Within DFT-r2SCAN, Cd2Ru(CN)6 (P-31m) is found to have a vibrational contribution to the entropy at 50 K of 32 J/(mol K), a vibrational contribution to the entropy at 100 K of 94 J/(mol K), a vibrational contribution to the entropy at 200 K of 213 J/(mol K), a vibrational contribution to the entropy at 298 K of 309 J/(mol K), a vibrational contribution to the entropy at 600 K of 513 J/(mol K) and a vibrational contribution to the entropy at 1000 K of 681 J/(mol K).
NaLiTe (Pnma) was studied in r2SCAN+rVV10, where its vibrational contribution to the entropy at 50 K equals 14.1 J/(mol K), its vibrational contribution to the entropy at 100 K equals 39.0 J/(mol K), its vibrational contribution to the entropy at 200 K equals 78.3 J/(mol K), its vibrational contribution to the entropy at 298 K equals 105.3 J/(mol K), its vibrational contribution to the entropy at 600 K equals 155.7 J/(mol K) and its vibrational contribution to the entropy at 1000 K equals 193.5 J/(mol K).
Y2V2O7 (P-1) was studied in r2SCAN+U, where its vibrational contribution to the entropy at 50 K equals 13 J/(mol K), its vibrational contribution to the entropy at 100 K equals 52 J/(mol K), its vibrational contribution to the entropy at 200 K equals 141 J/(mol K), its vibrational contribution to the entropy at 298 K equals 216 J/(mol K), its vibrational contribution to the entropy at 600 K equals 380 J/(mol K) and its vibrational contribution to the entropy at 1000 K equals 513 J/(mol K).
Within DFT-r2SCAN, Eu2HoTaO6 (P21/c) is found to have a vibrational contribution to the entropy at 50 K of 26 J/(mol K), a vibrational contribution to the entropy at 100 K of 80 J/(mol K), a vibrational contribution to the entropy at 200 K of 178 J/(mol K), a vibrational contribution to the entropy at 298 K of 254 J/(mol K), a vibrational contribution to the entropy at 600 K of 411 J/(mol K) and a vibrational contribution to the entropy at 1000 K of 534 J/(mol K).
Within r2SCAN+rVV10, C5H8F4N2O (C2/c) is found to have a vibrational contribution to the entropy at 50 K of 36 J/(mol K), a vibrational contribution to the entropy at 100 K of 88 J/(mol K), a vibrational contribution to the entropy at 200 K of 174 J/(mol K), a vibrational contribution to the entropy at 298 K of 244 J/(mol K), a vibrational contribution to the entropy at 600 K of 426 J/(mol K) and a vibrational contribution to the entropy at 1000 K of 610 J/(mol K).
Within r2SCAN+U, Bi12VO20 (I23) is found to have a vibrational contribution to the entropy at 50 K of 145 J/(mol K), a vibrational contribution to the entropy at 100 K of 356 J/(mol K), a vibrational contribution to the entropy at 200 K of 703 J/(mol K), a vibrational contribution to the entropy at 298 K of 964 J/(mol K), a vibrational contribution to the entropy at 600 K of 1485 J/(mol K) and a vibrational contribution to the entropy at 1000 K of 1891 J/(mol K).
SnO2 (Pbcn) was studied in DFT-r2SCAN, where its vibrational contribution to the entropy at 50 K equals 2.4 J/(mol K), its vibrational contribution to the entropy at 100 K equals 11.1 J/(mol K), its vibrational contribution to the entropy at 200 K equals 32.7 J/(mol K), its vibrational contribution to the entropy at 298 K equals 52.5 J/(mol K), its vibrational contribution to the entropy at 600 K equals 96.3 J/(mol K) and its vibrational contribution to the entropy at 1000 K equals 132.6 J/(mol K). In the lab, SnO2 (P42/mnm) shows a standard entropy of 49 J/(mol K) (298 K).
Within DFT-r2SCAN, Cu4HfS4 (I-42m) is found to have a vibrational contribution to the entropy at 50 K of 38.7 J/(mol K), a vibrational contribution to the entropy at 100 K of 111.6 J/(mol K), a vibrational contribution to the entropy at 200 K of 226.8 J/(mol K), a vibrational contribution to the entropy at 298 K of 306.9 J/(mol K), a vibrational contribution to the entropy at 600 K of 456.3 J/(mol K) and a vibrational contribution to the entropy at 1000 K of 569.7 J/(mol K).
ZrP2Se6 (R3) was studied in r2SCAN+rVV10, where its vibrational contribution to the entropy at 50 K equals 49.5 J/(mol K), its vibrational contribution to the entropy at 100 K equals 123.3 J/(mol K), its vibrational contribution to the entropy at 200 K equals 235.8 J/(mol K), its vibrational contribution to the entropy at 298 K equals 313.2 J/(mol K), its vibrational contribution to the entropy at 600 K equals 461.7 J/(mol K) and its vibrational contribution to the entropy at 1000 K equals 574.2 J/(mol K).
B2AsP (I-42d) was studied in DFT-r2SCAN, where its vibrational contribution to the entropy at 50 K equals 1.2 J/(mol K), its vibrational contribution to the entropy at 100 K equals 8.0 J/(mol K), its vibrational contribution to the entropy at 200 K equals 28.8 J/(mol K), its vibrational contribution to the entropy at 298 K equals 50.0 J/(mol K), its vibrational contribution to the entropy at 600 K equals 103.6 J/(mol K) and its vibrational contribution to the entropy at 1000 K equals 150.4 J/(mol K).
Within r2SCAN+rVV10, vacancy-ordered double perovskite Rb2TiCl6 (Fm-3m) is found to have a vibrational contribution to the entropy at 50 K of 60.3 J/(mol K), a vibrational contribution to the entropy at 100 K of 144.9 J/(mol K), a vibrational contribution to the entropy at 200 K of 268.2 J/(mol K), a vibrational contribution to the entropy at 298 K of 350.1 J/(mol K), a vibrational contribution to the entropy at 600 K of 502.2 J/(mol K) and a vibrational contribution to the entropy at 1000 K of 615.6 J/(mol K).
SmNiGa2 (Cmmm) was studied in DFT-r2SCAN, where its vibrational contribution to the entropy at 50 K equals 16.4 J/(mol K), its vibrational contribution to the entropy at 100 K equals 52.8 J/(mol K), its vibrational contribution to the entropy at 200 K equals 108.8 J/(mol K), its vibrational contribution to the entropy at 298 K equals 145.6 J/(mol K), its vibrational contribution to the entropy at 600 K equals 213.6 J/(mol K) and its vibrational contribution to the entropy at 1000 K equals 264.4 J/(mol K).